DFT results

Compound	Symmetry	Case	Theory	Remark	Result
Ba₃P₄Ru₂	P1̄, no. 2	-	r²SCAN	-	density 5.18 g/cm³; energy above competing phases 46 meV/atom; cohesive energy 4.69 eV/atom; states at Fermi level 0.26 per eV per atom
zinc-blende AlN	-	+3.6% shear deformation between [001] and [110]	BEEF-vdW	-	lowest optical phonon at the zone centre (negative if imaginary) 623.9 cm⁻¹
BiSc₆Sn₂Te₃	C2/m, no. 12	-	r²SCAN+rVV10	-	unscreened plasma energy of free electrons 3.03 eV; least unscreened plasma energy over polarisations 2.95 eV; lowest plasmon 15.76 eV; sunlight absorbed by an opaque piece 57 %; daylight through a 10 nm film 34 %; width of hyperbolic range 0.00 eV
Ca₂MoN₃	P1̄, no. 2	-	r²SCAN	-	rms displacement along one axis at 0 K (Ca) 0.050 Å; rms displacement along one axis at 0 K (Mo) 0.033 Å; rms displacement along one axis at 0 K (N) 0.062 Å
cubic perovskite BaO₃Ti	-	at 8 GPa	GGA-PBEsol	doubtful	hole mass (harmonic mean over directions) 1.069 m_e
MnPd₂Pt₅	I4/mmm, no. 139	-	GGA-PBEsol	-	resistivity at 300 K (a) 9.2 μΩ cm; resistivity at 300 K (c) 15 μΩ cm
Rb2NbBr5Cl	I4mm	-	r²SCAN+rVV10	-	theoretical band gap 0.44 eV
O₄SeTl₂	Pnma, no. 62	-	r²SCAN	-	percent change of axes for 1 percent of volume (a) 0.35; percent change of axes for 1 percent of volume (b) 0.04; percent change of axes for 1 percent of volume (c) 0.60
Bi₂BrNdO₄	P4/mmm, no. 123	V_{O}	HSE	further charges may be stable; 4f levels left out	transition level above valence band (+2/+1) 2.12 eV; transition level below conduction band (+2/+1) 0.02 eV; transition level above valence band (+1/0) 2.14 eV; transition level below conduction band (+1/0) 0.00 eV
Mg₂NiO₆W	P2₁/c, no. 14	-	r²SCAN+U	-	mean spins with what they induce (Ni) 2 μB
CCl₆CsLa₃	C2/m, no. 12	-	r²SCAN+rVV10	-	theoretical band gap 0.35 eV
AlNiTa	Imma, no. 74	-	r²SCAN	-	lowest optical phonon at the zone centre (negative if imaginary) 83.89 cm⁻¹
Br₂CuILi₂	Cmc2₁, no. 36	-	r²SCAN+rVV10 shifted to the HSE06 gap	-	onset of direct absorption at 1 per μm 4.17 eV; theoretical onset above band gap 0.07 eV; onset of direct absorption at 10 per μm 5.11 eV; direct absorption at 589 nm 0.00 per μm; efficiency of an ideal solar cell 0.5 μm thick by direct absorption 0.0 %
Cs₂S₂	Immm, no. 71	-	r²SCAN+rVV10	-	distance to the next valence band 0.35 eV
HO₆OsPb₂	Cm, no. 8	-	HSE	-	theoretical least direct gap 1.42 eV
Se₂Zr	P6₃mc, no. 186	atomically thin sheet, 2-layer	r²SCAN+D3(BJ)	-	electron effective mass 0.40 m_e
Ga₂O₃	-	interstitial silicon diffusion, β-phase, 4+ charge state	r²SCAN	In r2SCAN a form with the displaced host atom further from the guest, or the host further rearranged, lies up to 0.2 eV below the lowest compact form; this method missed its lab check	migration barrier (along [0 0 1]) 1.32 eV
BaCaCuO₃	C2/m, no. 12	(100) surface, 18.6 Å thick	BEEF-vdW	doubtful	work function 2.39 eV
Mg5(CO3)4(OH)2·4H2O	P21/c	-	r²SCAN+rVV10	-	mean Bader charge (Mg) 1.78 e; mean Bader charge (H) 0.62 e; mean Bader charge (C) 2.40 e; mean Bader charge (O) -1.37 e
γ-Zr(H₂PO₄)(PO₄)·2H₂O	-	-	r²SCAN+rVV10	-	electron mass (along a) 2.2 m_e; electron mass (along b) 8.8 m_e
C₁₃H₁₅BrO₃	P2₁, no. 4	-	HSE	-	theoretical least direct gap 4.43 eV; theoretical band gap with spin-orbit coupling 4.35 eV
Ta5VRu4	P4/mmm	-	r²SCAN	-	bulk modulus 251 GPa
HgFeF6	P-1	-	r²SCAN+U	-	energy above hull 28 meV/atom; density 5.48 g/cm³; formation energy with spin-orbit coupling -1.929 eV/atom
La2Sn1.5Zr0.5O7	Fd-3m	random alloy	HSE	-	theoretical band gap with spin-orbit coupling 4.90 eV
Hf2Pt2InBi	I-42d	-	r²SCAN	-	electron mass (in the ab plane) 0.71 m_e; electron mass (along c) 0.80 m_e
Ca2Pt3Ga5	Ibam	-	r²SCAN	-	field gradient Vzz (Ca) 1.37 ×10²¹ V/m²; field gradient's asymmetry (Ca) 0.32; quadrupole coupling size (Ca) 1.35 MHz; highest NQR line (Ca) 0.287 MHz
B₂Co₂N₃Sc₃	I4/mmm, no. 139	-	r²SCAN	-	absorption of a small sphere in water (400 to 700 nm) 15 μm²/μm³; absorption of a small sphere in water (700 to 1350 nm) 6.9 μm²/μm³
PdSn	P6₃/mmc, no. 194	-	r²SCAN	-	reflectance (450 nm) 58 %; reflectance (550 nm) 66 %; reflectance (633 nm) 63 %; reflectance (650 nm) 62 %
K₄P₂PdS₈	P1̄, no. 2	-	r²SCAN+rVV10	-	elastic constant (C45) 0.8 GPa; elastic constant (C46) 0.7 GPa; elastic constant (C56) -2.6 GPa
corundum-type O₃V₂	-	at 9 GPa	PBEsol+DMFT	-	largest lasting moment of a d shell in the paramagnet 1.503 μB; largest instantaneous moment of a d shell 2.019 μB; mass enhancement of the quasiparticles 4.312
Au5Zn2	Ibam	-	r²SCAN	-	interband ε2 (0.5 eV) 131; interband ε2 (0.75 eV) 68; interband ε2 (1 eV) 48; interband ε2 (1.25 eV) 30; interband ε2 (1.5 eV) 22; interband ε2 (2 eV) 12
melt-quenched amorphous GeS (atomic ratio Ge:S = 33.3:66.7)	-	-	r²SCAN+rVV10	a learned potential made the glass; this method failed its lab check; its conductivities tend to be low	Allen-Feldman thermal conductivity (600 K) 0.235 W/(m K)